Simulation summary

| Crystal | Symmetry | Case | Theory | Remark | Result |
|---|---|---|---|---|---|
| AgCu3Al3 | R3m | (11-20) facet, 6.9-Å-thick slab | PET-MAD-S 1.6 (machine-learned potential) | - | surface energy 1.24 J/m2 |
| Cd6S2SeTe3 | Cm | +1% (001) biaxial strain | DFT (PBEsol) | - | calculated band gap 0.32 eV |
| ZnIn2CrF6 | I4/mmm | - | r2SCAN + spin-orbit coupling | - | orbital moments (spins along c, Cr) -0.035 μB; orbital moments (spins along a, Cr) -0.013 μB |
| Sr2IrPt3In4 | P-4m2 | - | GAM | - | calculated band gap 0.00 eV |
| Ba2VInAl2S8 | P-42m | in the Sr2VInAl2S8 lattice | hybrid DFT (HSE06) | - | net moment 0.14 μB/atom |
| CsSbPoO6 | Imma | - | hybrid DFT (HSE06) | - | calculated least direct gap 1.32 eV; calculated band gap with spin-orbit coupling 1.20 eV; calculated least direct gap with spin-orbit coupling 1.36 eV |
| Cd2Hg2ZnSe5 | Cm | - | Stillinger-Weber (force field) | without LO-TO splitting | top optical phonon 303 cm-1 |
| Cd2Ge2AsP3 | C2 | - | DFT (r2SCAN) | - | net moment 0.00 μB/atom |